Compound	Symmetry	Theory	Result
Mg2InPN4	Pmn21	DFT (r2SCAN)	maximum e33 over all directions 1.23 C m⁻²; maximum longitudinal piezoelectric strain coefficient 6.1 pC/N; highest shear-mode piezoelectric charge coefficient 8.4 pC/N; unsigned hydrostatic piezo coefficient dh 0.1 pC/N; longitudinal piezoelectric g constant maximised over direction 61.6 mV m/N; largest electromechanical coupling k_t² 5.6 %
Al4GeS7	#31	DFT (r2SCAN)	maximum e33 over all directions 0.47 C m⁻²; unsigned hydrostatic piezo coefficient dh 7.8 pC/N; largest electromechanical coupling k_t² 6.3 %
ytterbium magnesium nickel hydride YbMgNiH4	#198	DFT (r2SCAN)	maximum e33 over all directions 0.13 C m⁻²; maximum longitudinal piezoelectric strain coefficient 1.6 pC/N; highest shear-mode piezoelectric charge coefficient 2.7 pC/N; unsigned hydrostatic piezo coefficient dh 0.0 pC/N; longitudinal piezoelectric g constant maximised over direction 4.3 mV m/N; largest electromechanical coupling k_t² 0.0 %
BiB3O6	Pca21	DFT (r2SCAN)	maximum e33 over all directions 1.22 C m⁻²; maximum longitudinal piezoelectric strain coefficient 3.4 pC/N; highest shear-mode piezoelectric charge coefficient 4.8 pC/N; unsigned hydrostatic piezo coefficient dh 7.9 pC/N; longitudinal piezoelectric g constant maximised over direction 17.7 mV m/N; largest electromechanical coupling k_t² 2.3 %
Cs3B6H12Se4Br	P63mc	DFT (r2SCAN)	maximum e33 over all directions 0.10 C m⁻²; maximum longitudinal piezoelectric strain coefficient 4.5 pC/N; highest shear-mode piezoelectric charge coefficient 4.6 pC/N; unsigned hydrostatic piezo coefficient dh 1.8 pC/N; longitudinal piezoelectric g constant maximised over direction 94.0 mV m/N; largest electromechanical coupling k_t² 0.8 %
chalcopyrite CuBS2	-	DFT (r2SCAN)	maximum e33 over all directions 0.10 C m⁻²; maximum longitudinal piezoelectric strain coefficient 0.5 pC/N; highest shear-mode piezoelectric charge coefficient 2.0 pC/N; unsigned hydrostatic piezo coefficient dh 0.0 pC/N; longitudinal piezoelectric g constant maximised over direction 6.7 mV m/N; largest electromechanical coupling k_t² 0.1 %
cadmium telluride CdTe	-	r2SCAN+rVV10 and r2SCAN	maximum e33 over all directions 0.10 C m⁻²; maximum longitudinal piezoelectric strain coefficient 2.6 pC/N; highest shear-mode piezoelectric charge coefficient 4.5 pC/N; unsigned hydrostatic piezo coefficient dh 0.0 pC/N; longitudinal piezoelectric g constant maximised over direction 27.9 mV m/N; largest electromechanical coupling k_t² 0.2 %
MgCrTi(PO4)3	#161	r2SCAN+U and HSE06	maximum e33 over all directions 0.19 C m⁻²; maximum longitudinal piezoelectric strain coefficient 1.2 pC/N; highest shear-mode piezoelectric charge coefficient 2.3 pC/N; unsigned hydrostatic piezo coefficient dh 0.6 pC/N; longitudinal piezoelectric g constant maximised over direction 14.1 mV m/N; largest electromechanical coupling k_t² 0.2 %
CrTa2O5N	#31	r2SCAN+U and HSE06	maximum e33 over all directions 1.59 C m⁻²; maximum longitudinal piezoelectric strain coefficient 5.7 pC/N; highest shear-mode piezoelectric charge coefficient 13.1 pC/N; unsigned hydrostatic piezo coefficient dh 2.4 pC/N; longitudinal piezoelectric g constant maximised over direction 16.4 mV m/N; largest electromechanical coupling k_t² 1.8 %
strontium calcium aluminum oxide SrCaAl4O8	#44	DFT (r2SCAN)	maximum e33 over all directions 1.43 C m⁻²; maximum longitudinal piezoelectric strain coefficient 11.0 pC/N; highest shear-mode piezoelectric charge coefficient 12.1 pC/N; unsigned hydrostatic piezo coefficient dh 5.1 pC/N; longitudinal piezoelectric g constant maximised over direction 112 mV m/N; largest electromechanical coupling k_t² 12.9 %
tetragonal spinel LiZnNbO4	P4322	DFT (r2SCAN)	maximum e33 over all directions 0.00 C m⁻²; maximum longitudinal piezoelectric strain coefficient 0.0 pC/N; highest shear-mode piezoelectric charge coefficient 1.6 pC/N; unsigned hydrostatic piezo coefficient dh 0.0 pC/N; longitudinal piezoelectric g constant maximised over direction 0.0 mV m/N; largest electromechanical coupling k_t² 0.0 %
magnesium niobium oxide MgNb4O10	#1	DFT (r2SCAN)	maximum e33 over all directions 0.86 C m⁻²; maximum longitudinal piezoelectric strain coefficient 4.1 pC/N; highest shear-mode piezoelectric charge coefficient 10.8 pC/N; unsigned hydrostatic piezo coefficient dh 3.3 pC/N; longitudinal piezoelectric g constant maximised over direction 20.9 mV m/N; largest electromechanical coupling k_t² 1.1 %
CsCa(NO2)3	R3	DFT (r2SCAN)	maximum e33 over all directions 0.09 C m⁻²; maximum longitudinal piezoelectric strain coefficient 2.6 pC/N; highest shear-mode piezoelectric charge coefficient 4.9 pC/N; unsigned hydrostatic piezo coefficient dh 0.4 pC/N; longitudinal piezoelectric g constant maximised over direction 59.0 mV m/N; largest electromechanical coupling k_t² 0.4 %
RhAsS	#29	DFT (r2SCAN)	maximum e33 over all directions 0.16 C m⁻²; maximum longitudinal piezoelectric strain coefficient 0.9 pC/N; highest shear-mode piezoelectric charge coefficient 1.9 pC/N; unsigned hydrostatic piezo coefficient dh 0.1 pC/N; longitudinal piezoelectric g constant maximised over direction 5.2 mV m/N; largest electromechanical coupling k_t² 0.1 %
chromium tantalum oxide CrTaO4	#109	r2SCAN+U and HSE06	maximum e33 over all directions 0.41 C m⁻²; maximum longitudinal piezoelectric strain coefficient 1.6 pC/N; highest shear-mode piezoelectric charge coefficient 4.0 pC/N; unsigned hydrostatic piezo coefficient dh 0.1 pC/N; longitudinal piezoelectric g constant maximised over direction 7.8 mV m/N; largest electromechanical coupling k_t² 0.2 %
MgZnTeSe	#160	r2SCAN+rVV10 and r2SCAN	maximum e33 over all directions 0.17 C m⁻²; maximum longitudinal piezoelectric strain coefficient 3.0 pC/N; highest shear-mode piezoelectric charge coefficient 4.5 pC/N; unsigned hydrostatic piezo coefficient dh 0.3 pC/N; longitudinal piezoelectric g constant maximised over direction 40.2 mV m/N; largest electromechanical coupling k_t² 0.5 %